Computed values

r²SCAN gives Cs$_{2}$F$_{4}$O$_{2}$Os [I4/mmm, #139] a hole eff. mass (ab plane) of 35 mₑ.
r2SCAN+U predicts that K$_{2}$UO$_{2}$(C$_{2}$O$_{4}$)(SO$_{4}$)·3H$_{2}$O [P$\bar{1}$, #2] has an effective hole mass along a direction 6° from the a axis of 5.1 mₑ and a hole effective mass at 6° from the normal to the ac plane of 38 mₑ.
r2SCAN+rVV10 gives LiPuRbTe$_{3}$ [Cmcm, #63] a hole effective mass along c of 0.87 mₑ, an effective mass of holes in the a direction of 3.2 mₑ and a hole mass along the b-axis of 24 mₑ.
r2SCAN+rVV10 predicts that K$_{3}$Pm$_{2}$TbTe$_{6}$ [C2/m, #12] has a hole mass along the b-axis of 0.39 mₑ, an effective mass of holes in the a direction of 0.39 mₑ and a hole effective mass perpendicular to the ab plane of 2.1 mₑ.
r2SCAN+rVV10 gives hydrogen bromide phase III an effective mass of holes in the a direction of 0.65 mₑ, a hole mass along the b-axis of 3.3 mₑ and a hole effective mass along c of 4.0 mₑ.
r2SCAN+rVV10 gives Na4UPu3Se8 [R-3m] a hole eff. mass (ab plane) of 4.2 mₑ.
r2SCAN+rVV10 gives C$_{18}$H$_{17}$N$_{3}$O$_{2}$ [P$\bar{1}$, #2] a hole effective mass at 7° from the normal to the ab plane of 14 mₑ and an effective hole mass along a direction 12° from the a axis of 47 mₑ.
r2SCAN+rVV10 gives AlBa$_{2}$LiS$_{4}$ [P2$_{1}$/m, #11] a hole mass along the b-axis of 0.37 mₑ, a hole effective mass at 4° from the normal to the bc plane of 3.3 mₑ and a hole effective mass at 4° from the c axis of 8.9 mₑ.
r2SCAN+rVV10 predicts that Cl$_{4}$Cs$_{3}$Rb [Cmmm, #65] has an effective mass of holes in the a direction of 2.1 mₑ, a hole effective mass along c of 2.2 mₑ and a hole mass along the b-axis of 3.5 mₑ.
r2SCAN+rVV10 gives F$_{4}$GeMg [C2, #5] a hole mass along the b-axis of 1.4 mₑ, a hole effective mass at 17° from the c axis of 4.5 mₑ and a hole effective mass at 17° from the normal to the bc plane of 15 mₑ.
r2SCAN+rVV10 gives C$_{9}$H$_{18}$O$_{5}$ [P2$_{1}$, #4] a hole mass along the b-axis of 3.7 mₑ, a hole effective mass m$_{h}$* at 6° to the [10$\bar{1}$] axis of 12 mₑ and a hole effective mass at 31° from the normal to the bc plane of 14 mₑ.
r2SCAN+rVV10 gives BrCl$_{5}$Cs$_{2}$Hf [I4mm, #107] a hole eff. mass (ab plane) of 2.6 mₑ and a hole effective mass along c of 1.2 mₑ.
r2SCAN+rVV10 gives monoclinic KNa2CeCl8 [P2/m, No. 10] an effective mass of holes in the a direction of 0.13 mₑ.
r2SCAN+rVV10 gives C6H14Cl4N2Pd [P-1] an effective mass of holes in the a direction of 5.1 mₑ.
r2SCAN+rVV10 predicts that AuO$_{8}$Tc$_{2}$Tl [C2/m, #12] has a hole mass along the b-axis of 0.86 mₑ, a hole effective mass at 2° from the c axis of 9.3 mₑ and a hole effective mass at 2° from the normal to the bc plane of 42 mₑ.
r2SCAN+rVV10 predicts that C$_{20}$H$_{16}$Cl$_{2}$O$_{4}$S$_{2}$ [P$\bar{1}$, #2] has a hole effective mass m$_{h}$* at 7° to the [011] axis of 1.6 mₑ, a hole effective mass at 21° from the normal to the bc plane of 5.0 mₑ and a hole effective mass m$_{h}$* at 22° to the [1$\bar{1}$1] axis of 7.2 mₑ.